DFT results

| Crystal | Symmetry | Theory | Remark | Result |
|---|---|---|---|---|
| TaBSe3 | #156 | r2SCAN+rVV10 | - | unit-cell volume 93.65 Å³; number of formula units Z 1 |
| InVO4-V | - | r2SCAN+rVV10 | - | volume of the unit cell (12 atoms) 130.6 Å³ |
| La3AlC | #221 | SCAN+rVV10 | - | unit cell volume (5 atoms) 140.1 Å³; volume per atom 28.03 Å³ |
| K2MoSe4 | #62 | r2SCAN+rVV10 | - | conventional cell volume 852.3 Å³; number of formula units Z 4 |
| Lu15ScTi7GeO40 | #1 | r2SCANh | - | volume of the unit cell (64 atoms) 884.5 Å³; volume per atom 13.82 Å³ |
| Ba3La2Ge3 | #193 | r²SCAN | - | volume of the unit cell 564.6 Å³; number of atoms in the cell 16; volume per atom 35.29 Å³ |
| Pr2(CN2)3 | #12 | r2SCAN+rVV10 | - | unit cell volume 315.5 Å³; number of atoms in the cell 22 |
| Ni3Te2Se4 | C2/m | MACE-MPA-0 (machine-learned potential) | - | volume of the conventional unit cell 352.3 Å³; number of atoms in the cell 18; volume per atom 19.57 Å³ |
| K2MgSiTe4 | #82 | r²SCAN | - | volume of the unit cell (Z = 2) 588.9 Å³ |
| Y3Ni4 | #71 | r²SCAN | - | volume of the conventional unit cell 263.3 Å³; number of atoms in the cell 14 |
| TaTiNbMo3 | P2/m | GGA-PBEsol | - | volume of the conventional unit cell 192.6 Å³; number of formula units Z 2 |
| TiMoReS6 | P3m1 | r2SCAN+rVV10 | - | unit cell volume (Z = 1) 163.8 Å³ |
| La2CoZnIn | #123 | r²SCAN | - | unit-cell volume 128.0 Å³; number of atoms in the cell 5 |
| MnCr2Co3 | #12 | r²SCAN | - | cell volume 124.9 Å³; number of atoms in the cell 12; volume per atom 10.40 Å³ |
| AuHg2BSe4 | #82 | WC | - | volume of the conventional unit cell 378.0 Å³; number of atoms in the cell 16 |
| HfNi2As2 | #164 | r²SCAN | - | cell volume 79.07 Å³; number of atoms in the cell 5 |
| LiAg2H6 | #150 | SevenNet-0 (machine-learned potential) | doubtful: it relaxed to a cell whose proportions differ from the given one's by over 8% | volume of the conventional unit cell 86.83 Å³; number of atoms in the cell 9 |
| Ba3PBr3 | #65 | r²SCAN | - | unit-cell volume (Z = 4) 1146 Å³; volume per atom 40.92 Å³ |
| Bi2Ga2Te5 | #164 | rev-vdW-DF2 | - | unit cell volume (Z = 1) 299.6 Å³ |
| rutile-type SiO2 | - | SevenNet-0 (machine-learned potential) | - | volume of the conventional unit cell 48.20 Å³; number of formula units Z 2; volume per atom 8.034 Å³ |
| SnGeSeTe | #8 | PET-OMat-S (machine-learned potential) | - | volume of the conventional unit cell (16 atoms) 457.9 Å³ |
| CdTe | #194 | PET-MAD-S 1.6 (machine-learned potential) | - | unit cell volume 114.3 Å³; number of formula units Z 2 |
| AgMnIrCl6 | P-31c | r2SCAN+U | - | volume of the unit cell 407.3 Å³; number of atoms in the cell 18 |
| NaLi2Sb | #225 | r²SCAN | - | unit cell volume (Z = 4) 315.4 Å³ |
| SrY3Mg4 | P4/mmm | mBEEF | - | unit cell volume 236.2 Å³; number of formula units Z 1 |
| GeCl3 | R-3 | LDA | - | unit cell volume (hexagonal axes, 24 atoms) 653.8 Å³ |
| CoFe | #166 | GGA-PBEsol | - | unit-cell volume (hexagonal axes, 6 atoms) 65.88 Å³ |
| Mo6B3C | Amm2 | MACE-MPA-0 (machine-learned potential) | - | unit cell volume 223.5 Å³; number of atoms in the cell 20 |
| Rb2PrTmS4 | #10 | r2SCAN+rVV10 | - | unit cell volume (8 atoms) 222.7 Å³; volume per atom 27.84 Å³ |
| TaV2Ru3Co3Pt3 | P-1 | HSE | - | unit cell volume (12 atoms) 156.9 Å³ |
| SnBiSb | #129 | r2SCAN+rVV10 | - | cell volume V (Z = 2) 181.8 Å³ |
| LiP3S2 | P21/m | r²SCAN | - | unit cell volume 253.8 Å³; number of formula units Z 2 |